Task: estimate the SevenNet-l3i5 (machine-learned potential) result for BaPd2Zn (R-3m).
Answer: unit cell volume (hexagonal axes, Z = 3) 293.1 Å³ and volume per atom 24.42 Å³

Q: What does LDA give for NiSc (Pm-3m)?
A: The unit cell volume (Z = 1) is 29.23 Å³.

Q: What does LDA give for AuRhS2 (R-3m)?
A: The unit cell volume (hexagonal axes, Z = 3) is 218.0 Å³.

Q: What does SCAN give for Y2Ag2ZrTiS8 (C2/m)?
A: The unit cell volume is 634.8 Å³ and the number of formula units Z is 2.

Q: What does r²SCANh give for Sr2HfTiO6 (R-3)?
A: The unit cell volume (hexagonal axes) is 381.3 Å³, the number of formula units Z is 3 and the volume per atom is 12.71 Å³.

Q: What does MACE-MPA-0 (machine-learned potential) give for RhNiAgIn3 (Amm2)?
A: The unit cell volume (Z = 2) is 211.2 Å³ and the volume per atom is 17.60 Å³.

Task: estimate the r²SCAN result for SrAlIO6 (P312).
Answer: unit cell volume (9 atoms) 119.1 Å³ and volume per atom 13.23 Å³

Q: What does GGA-PBEsol give for Sr2PdLi (P4/mmm)?
A: The unit cell volume (Z = 1) is 118.8 Å³.

Q: What does N12 give for VO (P63mc)?
A: The unit cell volume is 39.51 Å³, the number of formula units Z is 2 and the volume per atom is 9.878 Å³.

Q: What does GGA-PBEsol give for Sc3Tl (Pm-3m)?
A: The unit cell volume (Z = 1) is 89.03 Å³.

Q: What does GGA-PBEsol give for Sc3InSe6 (R3)?
A: The unit cell volume (hexagonal axes, Z = 3) is 722.5 Å³ and the volume per atom is 24.08 Å³.

Task: estimate the r²SCAN result for Y23AgAl8O48 (P1).
Answer: unit cell volume (80 atoms) 1042 Å³ and volume per atom 13.03 Å³